crystal	symmetry	system	functional	remark	electron effective mass [m_e]
Mo3WS2Te6	Imm2	+1% biaxial strain parallel to (010)	rev-vdW-DF2	-	0.64
Fe2ScTiO6 (iron scandium titanium oxide)	R3	-	r²SCAN+U	-	8.60
MgB2H6	P1	-	DFT-r2SCAN	-	2.20
InAlTe2 (indium aluminum telluride)	I-42d	-	r²SCAN+rVV10	-	0.37
double perovskite ReInSr2O6	-	-	DFT-r2SCAN	-	2.60
CdCaSrAsP	Cmc21	-	SOGGA	-	0.34
CaZn3S4 (calcium zinc sulfide)	Amm2	-	DFT-r2SCAN	-	0.20
BaWN3 (barium tungsten nitride)	P1	-	DFT-r2SCAN	-	0.93
CaPbP2 (calcium lead phosphide)	I-42d	-	DFT-r2SCAN	doubtful: two programs disagree under PBEsol	0.67
Rb4VTe4 (rubidium vanadium telluride)	P42/nmc	-	r²SCAN+rVV10	-	5.20
CsAuHgTe2 (cesium gold mercury telluride)	Cmme	-	DFT-HSE06	-	0.48
Sc3BS6	Cmc21	-	DFT-r2SCAN	-	1.00
Li4K2AsP	Pmm2	-	DFT-r2SCAN	-	0.32
C16H14N2O4Pb	C2/c	-	r²SCAN+rVV10	-	6.00
SrZrAs2O8	P-3m1	-	DFT-r2SCAN	-	0.74
Ca2Mn2Si4O11(OH)4·2H2O	C2	-	r²SCAN+U	-	13.00
La2MnSnO6	R-3	-	r²SCAN+U	-	0.70
Bi2BaB4O10	P21/c	-	DFT-r2SCAN	-	1.40
MnCuSr2O3S	P4/nmm	-	DFT-HSE06	-	0.42
C10H24Cu2N4O8	P-1	at p = 2 GPa	TPSS	not the ground state; doubtful	3.39
Pb2S3 (lead sulfide)	C2/c	-	DFT-PBEsol	doubtful	0.23
silicon tetrabromide	I-43m	at p = 2 GPa	r²SCAN+D3(BJ)	doubtful: two programs disagree under rev-vdW-DF2	1.07
GaInSTe	R3m	-	TM	-	0.14
C6H9FO4	P212121	-	r²SCAN+rVV10	-	11.00
Mn3Fe2Ge3O12	Ia-3d	-	r²SCAN+U	-	3.00
MgTiIr2 intermetallic	Fm-3m	-	DFT-r2SCAN	-	0.14
C18H17IO3	P21	-	r²SCAN+rVV10	-	16.00
RbAgMgS2 (rubidium silver magnesium sulfide)	Cmme	-	r²SCAN+rVV10	-	0.50
InNaTeSe	Cc	-	r²SCAN+rVV10	-	0.23
TlAlBr4 (thallium aluminum bromide)	P2/c	-	r²SCAN+rVV10	-	1.10
SrCs2P4O12	I-4	-	DFT-r2SCAN	-	0.54
lithium tetrachloroaurate	C2/c	-	DFT-r2SCAN	-	3.20